Crystal	Symmetry	Theory	Result
Bi$_2$Pb$_2$Se$_5$	P$\bar{3}$m1	the study of doping limits (r2SCAN+rVV10, against HSE06's band edges)	n-type doping limit (E$_{CBM}$ − E$_F$) 0.04 eV; E$_{pin}$(p-type) − E$_{VBM}$ 0.26 eV
Pb$_3$TeSe$_2$	P$\bar{3}$m1	the study of doping limits (r2SCAN+rVV10, against HSE06's band edges)	n-type doping limit (E$_{CBM}$ − E$_F$) -0.21 eV; E$_{pin}$(p-type) − E$_{VBM}$ -0.39 eV
Nb$_3$TiO$_6$	R$\bar{3}$	the study of doping limits (r2SCAN, against HSE06's band edges)	n-type doping limit (E$_{CBM}$ − E$_F$) -0.36 eV
zinc-blende BeS	F$\bar{4}$3m	the study of doping limits (r2SCAN, against HSE06's band edges)	n-type doping limit (E$_{CBM}$ − E$_F$) 0.08 eV
CsCdN$_3$O$_6$	R3	the study of doping limits (r2SCAN+rVV10, against HSE06's band edges)	n-type doping limit (E$_{CBM}$ − E$_F$) 1.58 eV
chalcopyrite CdSiAs$_2$	-	the study of doping limits (r2SCAN, against HSE06's band edges)	n-type doping limit (E$_{CBM}$ − E$_F$) 0.03 eV; E$_{pin}$(p-type) − E$_{VBM}$ -0.34 eV; minimum of the electron and hole doping limits -0.34 eV
Cd4ZnO5	R3m	the study of doping limits (r2SCAN, against HSE06's band edges)	n-type doping limit (E$_{CBM}$ − E$_F$) -2.11 eV; E$_{pin}$(p-type) − E$_{VBM}$ 0.78 eV; minimum of the electron and hole doping limits -2.11 eV